Calculated properties

Task: estimate the r2SCAN meta-GGA result for Mg4O3Cl2 [P-3m1].
Answer: formation energy -2.54 eV atom⁻¹

Task: estimate the r2SCAN+D4 result for GaBrCl [C2/m].
Answer: formation energy -1.05 eV atom⁻¹

Task: estimate the r2SCAN meta-GGA result for potassium silver fluoride (K2AgF5) [P4/mmm].
Answer: formation energy -2.13 eV atom⁻¹

Q: What does r2SCAN+rVV10 give for lead yttrium chloride (PbYCl5) [P-1]?
A: The formation energy is -2.17 eV atom⁻¹.

Task: estimate the r2SCAN meta-GGA result for LiSiAsS [P3m1].
Answer: formation energy -0.78 eV atom⁻¹

Q: What does r2SCAN meta-GGA give for HfZrN2 [P-6m2] (remark: doubtful: it includes the strain energy of another functional's geometry)?
A: The formation energy is -1.96 eV atom⁻¹.

Task: estimate the r2SCAN+rVV10 result for ordered Rb1.5K0.5Se [P21/m].
Answer: formation energy -1.28 eV atom⁻¹

Task: estimate the r2SCAN meta-GGA result for cesium lithium lutetium iodide (Cs2LiLuI6) [Fm-3m].
Answer: formation energy -1.64 eV atom⁻¹

Task: estimate the r2SCAN+rVV10 result for rubidium indium hydride (RbInH4) [I41/a].
Answer: formation energy -0.13 eV atom⁻¹

Q: What does HSE06 hybrid DFT give for Ca2TiGeO6 [I4/m]?
A: The formation energy is -2.79 eV atom⁻¹.

Task: estimate the r2SCAN meta-GGA result for lutetium copper aluminum oxide (Lu2CuAlO5) [P-6m2].
Answer: formation energy -3.11 eV atom⁻¹

Q: What does r2SCAN meta-GGA give for rubidium aluminum fluoride (Rb2AlF5) [P4/mmm]?
A: The formation energy is -3.52 eV atom⁻¹.

Q: What does DFT (PBE) give for BiNbHTe [R3m]?
A: The formation energy is -0.22 eV atom⁻¹.

Task: estimate the DFT (PBE) result for C15 LaIr2.
Answer: formation energy -0.70 eV atom⁻¹

Task: estimate the r2SCAN meta-GGA result for K2NaScBr6 [P21/c].
Answer: formation energy -1.97 eV atom⁻¹

Task: estimate the r2SCAN meta-GGA result for ordered Mg0.5Zn0.5S [I-42d].
Answer: formation energy -1.31 eV atom⁻¹